Computed values

r2SCAN predicts that a (21-34) slab of ordered Sr<sub>0.5</sub>Ca<sub>0.5</sub>O in R-3m (terminated by SrCaO<sub>2</sub> over SrCaO<sub>2</sub>) has a filled surface states above valence top of 0.23 eV, an empty surface states below conduction bottom of 0.68 eV and a tensile surface stress averaged over directions of 0.8 N/m.
r²SCAN+U predicts that a (100) slab of NaVSi<sub>2</sub>O<sub>6</sub> pyroxene (terminated by a half layer of NaV over O) has a filled surface states above valence top of 0.31 eV and a tensile surface stress averaged over directions of -3.1 N/m.
r2SCAN gives a (001) slab of bandylite (Cu[B(OH)<sub>4</sub>]Cl) (terminated by Cl over 4 H) a filled surface states above valence top of 0.10 eV and a tensile surface stress averaged over directions of 0.1 N/m.
r²SCAN+rVV10 gives the (110) surface of In4GeSb2Te in I-42m (ending in half a plane of Sb over In) a filled surface states above valence top of 0.17 eV and a tensile surface stress averaged over directions of 0.3 N/m.
r2SCAN gives a (100) slab of dittmarite-type KMgPO<sub>4</sub>·H<sub>2</sub>O (terminated by O over H) a filled surface states above valence top of 0.44 eV, an empty surface states below conduction bottom of 0.41 eV and a tensile surface stress averaged over directions of -0.5 N/m.
r2SCAN gives a (71-1) slab of Al<sub>4</sub>TiO<sub>8</sub> in C2/m (terminated by Al<sub>4</sub>TiO<sub>8</sub> over Al<sub>4</sub>TiO<sub>8</sub>) a filled surface states above valence top of 1.01 eV and a tensile surface stress averaged over directions of -1.7 N/m.
r2SCAN predicts that a (100) slab of YAlGeO<sub>5</sub> in Pbam (terminated by a half layer of Al<sub>2</sub>O<sub>2</sub> over 2 O) has a filled surface states above valence top of 0.28 eV, an empty surface states below conduction bottom of 0.52 eV and a tensile surface stress averaged over directions of 2.4 N/m.
r²SCAN+U predicts that a (010) slab of MoO(PO<sub>4</sub>) in Cc (terminated by 2 O (out of MoO<sub>2</sub>) over Mo (out of MoO<sub>2</sub>) and O) has a filled surface states above valence top of 0.11 eV and a tensile surface stress averaged over directions of -0.2 N/m.
r2SCAN predicts that a (0001) slab of Sr<sub>5</sub>(PO<sub>4</sub>)<sub>3</sub>F in P6<sub>3</sub>/m (terminated by a half layer of Sr over 3 O) has a filled surface states above valence top of 0.19 eV and a tensile surface stress averaged over directions of 0.3 N/m.
r2SCAN predicts that a (101) slab of Y<sub>2</sub>ScN<sub>3</sub> in Immm (terminated by YN over ScN) has a filled surface states above valence top of 0.22 eV and a tensile surface stress averaged over directions of 1.0 N/m.
r²SCAN+U gives the (111) surface of MgVO3 in Cmcm (ending in O over O and MgV) a filled surface states above valence top of 0.16 eV, an empty surface states below conduction bottom of 0.41 eV and a tensile surface stress averaged over directions of 1.2 N/m.
r²SCAN+U gives a (10-1) slab of ZnNi<sub>9</sub>O<sub>10</sub> in P-1 (terminated by 2 O (out of Ni<sub>2</sub>O<sub>2</sub>) over 2 Ni (out of Ni<sub>2</sub>O<sub>2</sub>), Ni<sub>2</sub>O<sub>2</sub> and ZnNiO<sub>2</sub>) a filled surface states above valence top of 1.10 eV, an empty surface states below conduction bottom of 0.98 eV and a tensile surface stress averaged over directions of 0.1 N/m.